First-principles data

| Formula | Symmetry | Case | Theory | Remark | Result | measured |
|---|---|---|---|---|---|---|
| Gd2O2Se | P-3m1 | - | r²SCAN | - | separation of the two highest valence bands in the VBM spin channel 0.00 eV | - |
| BaAuO2 | Cmmm | - | MS2 | - | density of states N(E) averaged over approximately EF ± 0.2 eV 0.407 states/eV per atom | - |
| orthorhombic lead aluminate | #40 | temperature: 600 K | r²SCAN | - | κ_lat (a axis) 1.4 W/(m K); κL along b 1.8 W/(m K); κ_lat (c axis) 1.2 W/(m K) | - |
| monoclinic zirconium(IV) oxide | - | C_O-Cl_O complex | HSE | a level of C_O–Cl_O may be missing | complex binding energy for (C_O–Cl_O)[4+] formed from C_O[3+] + Cl_O[+] (> 0 is attractive) -0.08 eV; complex binding energy for (C_O–Cl_O)[3+] formed from C_O[2+] + Cl_O[+] (> 0 is attractive) 0.35 eV; complex binding energy for (C_O–Cl_O)[−] formed from C_O[2−] + Cl_O[+] (> 0 is attractive) 0.66 eV; complex binding energy for (C_O–Cl_O)[2−] formed from C_O[2−] + Cl_O[0] (> 0 is attractive) 0.36 eV | - |
| tetragonal Pd2MgSc | #123 | - | r²SCAN | - | Sc 3d contribution to N(EF) in states per eV per Sc atom 0.55; Pd 4d contribution to N(EF) in states per eV per Pd atom 0.17 | - |
| TiRuAl2 | F-43m | - | DFT-LDA | - | harmonic average of the effective mass of holes over crystal directions 0.603 m0 | - |
| CaIr2AlSi | P4/nmm | - | r²SCAN | - | DOS at the Fermi level (SOC included) 0.31 per eV per atom; cohesive energy including spin-orbit coupling 5.58 eV per atom | - |
| cubic rubidium closo-dodecaborate | #202 | (110) face, top layer H (out of B2H3), then 2 H, B, B2H2 (out of B2H3) and B2H, from the bulk band edges | r²SCAN | - | VBM depth below vacuum 7.59 eV | - |
| orthorhombic YRaLiO3 | #63 | - | r²SCAN | - | calculated band gap Eg 3.72 eV | - |
| tetragonal Zn2SeTe | #122 | - | GGA-PBEsol | doubtful | direction-averaged optical dielectric constant 8.352; average lattice thermal conductivity at 300 K 10.73 W/(m K); lattice thermal conductivity perpendicular to the c axis at 300 K 10.73 W/(m K); κph ∥ c at 300 K 10.74 W/(m K); average lattice thermal conductivity of the isotopically pure crystal at 300 K 11.12 W/(m K); directionally averaged long-wavelength refractive index 2.890 | - |
| Mn3Co4Si | I4/mmm | - | r²SCAN | - | total magnetic moment per atom 1.62 μ_B/atom | - |
| cubic Ir7Rh | #225 | - | BLYP | - | ν (Hill average) 0.247; isotropic aggregate VP 5.105 km/s; transverse wave speed cT in a polycrystalline solid 2.959 km/s; Debye temperature derived from elastic moduli 393.9 K | - |
| tetragonal Cu3LiBr4 | #121 | - | r²SCAN | - | calculated band gap Eg 1.52 eV | - |
| orthorhombic SnCaLi2Te2Se2 | #42 | - | TM | - | calculated direct band gap 1.146 eV | - |
| NpPt2Ge2 | I4/mmm | - | LDA+SOC | not the ground state | density of states N(E) averaged over approximately EF ± 0.2 eV 1.795 states/eV per atom; largest atomic spin magnetic moment 3.119 Bohr magnetons; maximum absolute local orbital moment 3.275 Bohr magnetons | - |
| hexagonal Nb3MnTe6 | #182 | - | HSE | - | calculated band gap Eg 0.00 eV | - |
| orthorhombic OsGdB4 | #55 | - | r²SCAN | - | C11 515 GPa; C12 102 GPa; C13 115 GPa; C22 512 GPa; C23 117 GPa; C33 462 GPa | - |
| triclinic V4MnCu3O14 | #1 | - | r2SCAN+U | - | compression modulus 66 GPa | - |
| Co(NH3)6(SeCN)Cl2 | C2/m | - | HSE | - | calculated smallest direct gap 4.28 eV; calculated band gap including spin-orbit coupling 4.17 eV | - |
| TiTe2 contact to 1L PtS2 | - | - | r2SCAN+rVV10 | - | unrelaxed W_sep 0.261 J m⁻²; interlayer spacing at the contact 3.46 Å; work function Φ of the contact 5.00 eV; shift of the vacuum level caused by the 2D overlayer 0.0961 eV | - |
| monoclinic AuAsTe2 | #3 | - | r2SCAN+rVV10 | - | calculated Eg (nonpolar reference) 0.60 eV | - |
| corundum-type divanadium trioxide | #167 | - | r2SCAN+D3(BJ)-ATM | - | density of states N(E) averaged over approximately EF ± 0.4 eV 0.471 states/eV per atom; spin polarisation of the electronic states near the Fermi level 99.20 %; largest atomic spin magnetic moment 1.659 Bohr magnetons | ordered moment 1.2 μB (for V) |
| Li2MnSiO4 | Pc | - | r2SCAN+U | - | effective mass of holes at 6° to the c-axis 8.6 m0; effective mass of holes at 6° to the bc-plane normal 22 m0; b-axis hole mass mh,b 27 m0 | - |
| Y3Ba on amorphous ZrO2 | - | - | r²SCAN | a learned potential made the glass | separated-electrode WF 2.790 eV | - |
| ilmenite-type sodium metabismuthate | - | structure from r2SCAN relaxation | CAM-B3LYP | - | calculated smallest direct gap 5.47 eV | - |
| cubic RuK2I6 | #225 | - | HSE | - | total magnetic moment per atom 0.22 μ_B/atom | - |
| monoclinic AuRu2La6 | #12 | - | r²SCAN | - | reflectivity for light of wavelength 450 nm 55 %; reflectivity for light of wavelength 550 nm 57 %; reflectivity for light of wavelength 633 nm 56 %; reflectivity for light of wavelength 650 nm 57 % | - |
| orthorhombic Ga4NiMg | #63 | - | r²SCAN | - | electric field gradient (EFG) Vzz at magnesium nuclei 1.75 ×10²¹ V/m²; (Vxx − Vyy)/Vzz at the Mg site 0.38; Mg quadrupolar coupling constant CQ (absolute value) 8.42 MHz; highest Mg NQR frequency 2.46 MHz; electric field gradient (EFG) Vzz at nickel nuclei 0.94 ×10²¹ V/m²; (Vxx − Vyy)/Vzz at the Ni site 0.06 | - |
| orthorhombic NiHfSc2 | #63 | - | r²SCAN | - | volume per atom 20.0 Å³ per atom | - |
| cubic double perovskite barium yttrium niobate | - | electrons | HSE06 with spin–orbit coupling | - | S (600 K, doping 1e+18 cm⁻³) -731 μV K⁻¹; S (600 K, doping 1e+19 cm⁻³) -532 μV K⁻¹; S (600 K, doping 1e+20 cm⁻³) -335 μV K⁻¹; S (600 K, doping 1e+21 cm⁻³) -142 μV K⁻¹ | - |
| Te2SO4F6 | P212121 | - | HSE | - | calculated smallest direct gap 5.73 eV; calculated band gap including spin-orbit coupling 5.52 eV; calculated lowest direct bandgap including spin-orbit interaction 5.55 eV | - |
| Ag2AlSnSe4 | I-4 | - | r2SCAN+rVV10 | - | electron occupation of the 4p subshell per selenium atom 4.7; occupied Se 4p band centre relative to EF -3.72 eV | - |